DFT results

CuGaTeS in Cc, no. 9 was studied in DFT (r2SCAN), where its conduction-band effective mass along c equals 0.12 m₀, its electron effective mass along [010] equals 0.14 m₀ and its effective electron mass along a* equals 0.15 m₀.
CuScSnS3 in Cmcm, no. 63 was studied in DFT (r2SCAN), where its me*[100] equals 0.49 m₀, its electron effective mass along [010] equals 0.66 m₀ and its conduction-band effective mass along c equals 1.0 m₀.
Within r²SCAN+U, Ca2NiTe4O10Cl2 in P-1, no. 2 is found to have an electron m* at 5° relative to [101] of 1.3 m₀, an electron m* at 13° relative to [11−1] of 1.9 m₀ and an electron m* at 17° relative to [1−10] of 2.6 m₀.
Within DFT (r2SCAN), Ba3Ge6O12N2 in P-3, no. 147 is found to have a mn* parallel to the (001) plane of 0.41 m₀ and a conduction-band effective mass along c of 0.46 m₀.
Na2BaPbBr6 in R3, no. 146 was studied in r²SCAN+rVV10, where its mn* parallel to the (001) plane equals 1.1 m₀ and its conduction-band effective mass along c equals 1.7 m₀.
Within r²SCAN+rVV10, C12H9CdCl2N3 in P-1, no. 2 is found to have an effective mass of electrons at an angle of 9° to the crystallographic b axis of 4.0 m₀, a me* at 20° from a of 11 m₀ and an effective mass of electrons at an angle of 16° to the normal of the ab plane of 30 m₀.
K2PtI2Br4 in I4/mmm, no. 139 was studied in r²SCAN+rVV10, where its mn* parallel to the (001) plane equals 0.47 m₀ and its conduction-band effective mass along c equals 0.32 m₀.
Within r²SCAN+U, BiMg30NiO32 in Pmmm, no. 47 is found to have a me*[100] of 0.58 m₀, an electron effective mass along [010] of 0.60 m₀ and a conduction-band effective mass along c of 0.62 m₀.